DFT results

| Compound | Symmetry | System | Theory | Remark | Result |
|---|---|---|---|---|---|
| Ga4Sb2SnTe | No. 121 | Li_i center | a hydrogen-like model (on r2SCAN+rVV10's band mass) | a hydrogen-like estimate | donor ionization energy 0.00 eV; depth ΔE of the deepest defect level from the closer of Ec and Ev 0.00 eV |
| CaMg5P4 | No. 164 | H_i center | r2SCAN, against HSE06's band edges | - | donor ionization energy 0.84 eV; depth ΔE of the deepest defect level from the closer of Ec and Ev 0.84 eV; acceptor ionisation energy (EA − EV) 1.13 eV; formation energy of interstitial H⁺ with the Fermi level at the valence band maximum 0.64 eV |
| Al2SiTe | No. 122 | H_i center | r2SCAN, against HSE06's band edges | - | donor ionization energy 0.78 eV; acceptor ionisation energy (EA − EV) 0.82 eV; depth ΔE of the deepest defect level from the closer of Ec and Ev 0.78 eV; formation energy of interstitial H⁺ with the Fermi level at the valence band maximum 0.62 eV |
| B4 zinc oxide | - | Li_i center | a hydrogen-like model (on r2SCAN's band mass) | a hydrogen-like estimate | donor ionization energy 0.03 eV; depth ΔE of the deepest defect level from the closer of Ec and Ev 0.03 eV |
| MgCdTe2 | I-42d | Sb on Te's site | r2SCAN+rVV10, against HSE06's band edges | - | donor ionization energy 2.23 eV; acceptor ionisation energy (EA − EV) 0.80 eV; depth ΔE of the deepest defect level from the closer of Ec and Ev 0.80 eV; acceptor-related emission peak energy 1.35 eV; classical carrier capture barrier ΔEb 1.51 eV |
| rhombohedral perovskite AlBiO3 | - | Na_i center | r2SCAN, against HSE06's band edges | - | donor ionization energy 0.33 eV; acceptor ionisation energy (EA − EV) 3.81 eV; depth ΔE of the deepest defect level from the closer of Ec and Ev 0.33 eV |
| rhombohedral aluminum carbide | - | H_i center | r2SCAN, against HSE06's band edges | - | donor ionization energy 0.76 eV; acceptor ionisation energy (EA − EV) 1.40 eV; depth ΔE of the deepest defect level from the closer of Ec and Ev 0.76 eV; formation energy of interstitial H⁺ with the Fermi level at the valence band maximum 0.26 eV |
| GeMg2N4Si | No. 31 | Na_i center | r2SCAN, against HSE06's band edges | - | donor ionization energy 0.39 eV; depth ΔE of the deepest defect level from the closer of Ec and Ev 0.39 eV |
| Mg3Te2Se | Cc | interstitial K | r2SCAN+rVV10, against HSE06's band edges | - | donor ionization energy 0.34 eV; depth ΔE of the deepest defect level from the closer of Ec and Ev 0.34 eV |
| BCuS2 | No. 36 | H_i center | r2SCAN+rVV10, against HSE06's band edges | - | donor ionization energy 0.89 eV |
| Ca2Bi2O5 | P-1 | interstitial H | r2SCAN, against HSE06's band edges | - | donor ionization energy 0.87 eV; acceptor ionisation energy (EA − EV) 2.88 eV; depth ΔE of the deepest defect level from the closer of Ec and Ev 0.87 eV; formation energy of interstitial H⁺ with the Fermi level at the valence band maximum (H2 gas reference) -1.70 eV |
| Mg2O4Pb | No. 227 | Li_Mg center | r2SCAN, against HSE06's band edges | - | donor ionization energy 1.27 eV; acceptor ionisation energy (EA − EV) 0.97 eV; depth ΔE of the deepest defect level from the closer of Ec and Ev 0.97 eV |